DFT results

1T-NiTe2 (P-3m1) by optB88-vdW => unit cell volume (3 atoms) 70.84 Å³
Sr2WO4 (I4/mmm) by MACE-MPA-0 (machine-learned potential) => unit cell volume 207.8 Å³, number of atoms in the cell 14
C2ZnN2S2 (P21/c) by r²SCAN+D3(BJ) => unit cell volume (14 atoms) 246.4 Å³
AlB2 (P6/mmm) by GGA-PBEsol => unit cell volume (Z = 1) 25.39 Å³, volume per atom 8.463 Å³
hexagonal SrSnSe<sub>3</sub> (strontium tin selenide) (P6<sub>3</sub>/mmc) by GGA-PBEsol => unit cell volume (10 atoms) 273.1 Å³, volume per atom 27.31 Å³
tetragonal ScNbMoGa intermetallic (P4mm) by GGA-PBEsol => unit cell volume 68.30 Å³, number of formula units Z 1
Ce2S2Te (P-3m1) by r²SCAN => unit cell volume 146.3 Å³, number of atoms in the cell 5
trigonal ZnSnS (zinc tin sulfide) (P3m1) by r²SCAN => unit cell volume (3 atoms) 62.12 Å³, volume per atom 20.71 Å³
epsilon-FeSi (P213) by r²SCAN => unit cell volume (Z = 4) 85.45 Å³
rhombohedral GaBP<sub>2</sub> (R3m) by r²SCAN => unit cell volume (hexagonal axes) 190.1 Å³, number of formula units Z 3, volume per atom 15.84 Å³
monoclinic Nb<sub>5</sub>C<sub>2</sub>N<sub>3</sub> (C2/m) by revPBE => unit cell volume (20 atoms) 223.6 Å³
EuCuSeF (P4/nmm) by r²SCAN+rVV10 => unit cell volume 138.8 Å³, number of atoms in the cell 8
tetragonal CsNaPb<sub>2</sub>I<sub>6</sub> (cesium sodium lead iodide) (P4/mmm) by GGA-PBEsol => unit cell volume 486.1 Å³, number of formula units Z 1
TiAl2 (P63/mmc) by BEEF-vdW => unit cell volume 191.8 Å³, number of formula units Z 4
hexagonal ErRhSn intermetallic (P-62m) by r²SCAN => unit cell volume (Z = 3) 184.0 Å³
rhombohedral In<sub>4</sub>BSb<sub>2</sub>As<sub>3</sub> (R3m) by GGA-PBEsol => unit cell volume (hexagonal axes, Z = 3) 833.3 Å³
tetragonal Y<sub>2</sub>Pt<sub>3</sub>AuSn<sub>4</sub> intermetallic (P-4m2) by r²SCAN => unit cell volume 220.6 Å³, number of formula units Z 1, volume per atom 22.06 Å³
orthorhombic ScPt intermetallic (Cmcm) by r²SCAN => unit cell volume (16 atoms) 289.8 Å³
tetragonal Nb<sub>5</sub>S<sub>4</sub> (niobium sulfide) (I4/m) by r²SCAN => unit cell volume 311.2 Å³, number of formula units Z 2, volume per atom 17.29 Å³
monoclinic MgCu<sub>2</sub>SiSe<sub>3</sub>Te (Cm) by GGA-PBEsol => unit cell volume (16 atoms) 365.8 Å³, volume per atom 22.87 Å³
rhombohedral BiGaF<sub>6</sub> (bismuth gallium fluoride) (R-3) by r²SCAN (remark: doubtful: it relaxed to a cell whose proportions differ from the given one's by over 8%) => unit cell volume (hexagonal axes, 24 atoms) 348.8 Å³
cubic Zr<sub>4</sub>O (zirconium oxide) (Pm-3m) by MACE-MPA-0 (machine-learned potential) => unit cell volume (Z = 1) 94.80 Å³
monoclinic Bi<sub>4</sub>Sb<sub>3</sub>S (Pm) by r²SCAN+rVV10 => unit cell volume 249.9 Å³, number of atoms in the cell 8, volume per atom 31.24 Å³
hexagonal YPt<sub>6</sub>Ga<sub>4</sub> intermetallic (P-6m2) by r²SCAN => unit cell volume (11 atoms) 190.6 Å³
trigonal Pt<sub>3</sub>Se<sub>4</sub>Te<sub>2</sub> (P-3m1) by DFT-LDA (remark: doubtful: it relaxed to a cell whose proportions differ from the given one's by over 8%) => unit cell volume (Z = 1) 187.6 Å³
trigonal CaMg<sub>2</sub>Bi<sub>2</sub> intermetallic (P-3m1) by vdW-DF3-opt2 => unit cell volume (Z = 1) 148.7 Å³
trigonal ScInPbCl<sub>6</sub> (scandium indium lead chloride) (P312) by r²SCAN => unit cell volume (9 atoms) 285.6 Å³, volume per atom 31.74 Å³
NbWO4F2 (P4/mmm) by optB86b-vdW => unit cell volume (Z = 1) 119.4 Å³
Hf3TiC2Te2 (P-3m1) by r²SCAN => unit cell volume (16 atoms) 270.6 Å³
hexagonal Lu<sub>2</sub>S (lutetium sulfide) (P6<sub>3</sub>mc) by SevenNet-l3i5 (machine-learned potential) => unit cell volume (6 atoms) 141.8 Å³
monoclinic BaBi<sub>2</sub> intermetallic (C2/m) by BEEF-vdW => unit cell volume 498.0 Å³, number of atoms in the cell 12
orthorhombic Cu<sub>2</sub>N<sub>2</sub>IBr (Pmn2<sub>1</sub>) by r²SCAN => unit cell volume 278.6 Å³, number of formula units Z 2